{"formula": "wurtzite AlN", "sg": "P63mc", "case": "Li on Al's site next to Sc on Al's site", "xc": "DFT-HSE06", "charge-state transition level (+1/0) referenced to the VBM [eV]": 0.44, "donor ionization energy (+1/0) [eV]": 5.16, "acceptor ionization energy (0/−1) [eV]": 1.12, "charge-state transition level (0/−1) under the CBM [eV]": 4.48, "charge-state transition level (−1/−2) referenced to the VBM [eV]": 1.76, "charge-state transition level (−1/−2) under the CBM [eV]": 3.84}
{"formula": "AgSrTeF", "sg": "#129", "xc": "r2SCAN + spin-orbit coupling", "undoped Seebeck coefficient at 900 K [μV/K]": -446}
{"formula": "CrMo₅Nb₆", "sg": "#71", "xc": "DFT-r2SCAN", "orbital-resolved DOS at EF for Nb 4d (eV⁻¹ per Nb atom)": 0.44, "orbital-resolved DOS at EF for Mo 4d (eV⁻¹ per Mo atom)": 0.53, "orbital-resolved DOS at EF for Cr 3d (eV⁻¹ per Cr atom)": 0.81}
{"formula": "Fe6Ge5", "sg": "C2/m", "case": "(021) surface, ending in Ge (out of 3 Ge) over 2 Ge (out of 3 Ge) and 2 Fe", "xc": "DFT-r2SCAN", "directionally averaged tensile surface stress [N/m]": 1.8}
{"formula": "Si₀.₈₄Ta₀.₁₆O₁.₀₄N₀.₆₉₃ glass", "xc": "a learned potential", "dens. [g/cm³]": 3.631, "atom density [atoms/nm³]": 75.727, "average cation CN": 4.174}
{"formula": "Cu2CoScO5", "sg": "Pna21", "xc": "r2SCAN+U", "crystallographic density Dx [g/cm³]": 5.62, "energy relative to competing phases [meV atom⁻¹]": 100}
{"formula": "Tl₃KRb₂Br₆", "sg": "#12", "xc": "r2SCAN+rVV10", "CBM effective mass [m_e]": 0.45}
{"formula": "Ti₂Ca₃O₇", "sg": "#139", "lab value": "Ti2Ca3O7 (Cmc21): formation enthalpy -3950.5 kJ/mol (298 K)", "xc": "DFT-HSE06", "remark": "doubtful: it includes the strain energy of another functional's geometry", "E_f [eV/atom]": -3.20}
{"formula": "Cu₄As", "sg": "#87", "xc": "DFT-r2SCAN", "ε2 at 3 eV excluding the intraband (Drude) term": 12, "ε2 at 5 eV excluding the intraband (Drude) term": 6.8}
{"formula": "Y3PtIn3Si2", "sg": "P-62m", "xc": "DFT-r2SCAN", "average net Bader charge per Y atom [e]": 1.60, "average net Bader charge per Pt atom [e]": -1.72, "average net Bader charge per In atom [e]": 0.01, "average net Bader charge per Si atom [e]": -1.56}
{"formula": "BiPd₅", "sg": "#12", "xc": "DFT-r2SCAN", "shear modulus G [GPa]": 34.6, "modulus of elasticity in tension [GPa]": 96.7, "Poisson ratio (ν)": 0.40, "crystallographic density Dx [g/cm³]": 12.5, "bulk modulus [GPa]": 155, "universal anisotropy index (5G_V/GR + KV/KR − 6)": 2.0}
{"formula": "CuHg2BSe4", "sg": "I-4", "xc": "r2SCAN+rVV10", "crystallographic density Dx [g/cm³]": 7.43, "energy relative to competing phases [meV atom⁻¹]": 38, "energy of cohesion [eV/atom]": 3.02}